DFT (r2SCAN) run on GaAlGe in No. 216 finished: ε″ (interband, 3 eV) = 3.9, ε″ (interband, 5 eV) = 5.3
DFT (r2SCAN) run on K3Hg4F12 in Im-3 finished: occupation n_3p per K atom = 6.0, occupied K 3p band centre relative to EF = -11.01 eV, occupation n_5d per Hg atom = 9.8, occupied Hg 5d band centre relative to EF = -4.50 eV, occupation n_2p per F atom = 5.7, occupied F 2p band centre relative to EF = -2.74 eV
DFT (PBEsol) run on Mg2Zn2STeSe2 in Pmm2 (remark: doubtful) finished: harmonic mean of the directional hole effective masses = 0.497 m_0
DFT (r2SCAN) run on MnNi2Pd in No. 123 finished: average Mn Bader charge = 0.79 e, average Ni Bader charge = -0.08 e, average Pd Bader charge = -0.63 e